BaAuSnGe2 (I4mm) / HSE06 / volume of the unit cell (Z = 2): 246.6 Å³ / volume per atom: 24.66 Å³
NbAs (P63/mmc) / PBEsol / conventional cell volume (Z = 4): 138.5 Å³ / volume per atom: 17.31 Å³
La3Y3Zn3AlGa2 (Imm2) / r2SCAN+SOC / unit cell volume (24 atoms): 598.8 Å³
Mg4Pt3Sb4 (I-42m) / r2SCAN / volume of the conventional unit cell: 486.0 Å³ / number of atoms in the cell: 22 / volume per atom: 22.09 Å³
Ce4S5O3 (P-43m) / SevenNet-0 (machine-learned potential) / unit cell volume (12 atoms): 236.3 Å³ / volume per atom: 19.69 Å³
Rb2TiCl4Br2 (I4/mmm) / PET-OMat-S+D3(BJ) (machine-learned potential) / cell volume V: 520.9 Å³ / number of atoms in the cell: 18
MgNiMn3O8 (Pmn21) / r2SCAN+U / cell volume: 261.3 Å³ / number of atoms in the cell: 26
NiFe2SiO6 (Pna21) / r2SCAN+U / cell volume V: 415.2 Å³ / number of atoms in the cell: 40
C16 Zr2Ni (I4/mcm) / PBEsol, at 300 K with vibrations, on the crystal relaxed again in that / cell volume V (Z = 4): 214.4 Å³
delta-Sb2Te / r2SCAN+D4 / cell volume V: 288.3 Å³ / number of formula units Z: 3
GaB3P4 (Cm) / PBEsol / unit cell volume (16 atoms): 214.8 Å³
Na2UPuS4 (P2/m) / r2SCAN / unit cell volume (Z = 1): 191.1 Å³
MnPS4 (C2/m) / rVV10 / volume of the unit cell (24 atoms): 501.5 Å³
tetragonal MgF2 / PBEsol+D3 / volume of the unit cell (6 atoms): 64.69 Å³
BaCdPt2In (F222) / HSE06 / unit cell volume (20 atoms): 483.1 Å³ / volume per atom: 24.16 Å³
NaAlS2 (P-4m2) / r2SCAN+D3(BJ) / volume of the conventional unit cell: 89.78 Å³ / number of formula units Z: 1
Fe3CoPdNi (Amm2) / PET-OMat-S (machine-learned potential) / unit cell volume (Z = 2): 145.8 Å³
PdPtAu7 (P-31m) / r2SCAN / volume of the unit cell (18 atoms): 305.2 Å³ / volume per atom: 16.96 Å³
Ca3BN3 (P63/m) / r2SCAN / unit cell volume (Z = 2): 197.0 Å³
Ruddlesden-Popper Ba2PbO4 / SevenNet-l3i5 (machine-learned potential) / volume of the conventional unit cell: 259.2 Å³ / number of atoms in the cell: 14 / volume per atom: 18.51 Å³
ZnGeS2 (P63mc) / r2SCAN / conventional cell volume: 165.4 Å³ / number of atoms in the cell: 8 / volume per atom: 20.68 Å³
Na2ZrBr6 (P-31m) / r2SCAN / unit cell volume: 272.9 Å³ / number of formula units Z: 1 / volume per atom: 30.32 Å³
BaCr4Sb2O12 (I4/m) / r2SCAN+U / cell volume: 924.2 Å³ / number of atoms in the cell: 76
Cr3BC (Cmcm) / r2SCAN / unit cell volume: 184.8 Å³ / number of formula units Z: 4
wurtzite InP / Vashishta (force field) / volume of the conventional unit cell: 103.4 Å³ / number of atoms in the cell: 4
WRuSi (P-62m) / PET-OMat-S (machine-learned potential) / unit cell volume: 127.4 Å³ / number of atoms in the cell: 9
hcp Cd (P63/mmc) / PET-MAD-S 1.6 (machine-learned potential) / unit cell volume (2 atoms): 44.56 Å³
NiBe (Pm-3m) / r2SCAN / unit cell volume (2 atoms): 17.34 Å³
Sn2S3Se (P3m1) / r2SCAN+D3(BJ) / conventional cell volume (6 atoms): 142.8 Å³ / volume per atom: 23.79 Å³
cubic perovskite KTaO3 / PBEsol / volume of the unit cell (Z = 1): 63.29 Å³
Sc2S2O6ClF (Pm) / PBEsol / cell volume: 191.8 Å³ / number of atoms in the cell: 12 / volume per atom: 15.98 Å³
LuAuSn (F-43m) / PBEsol / conventional cell volume (Z = 4): 282.5 Å³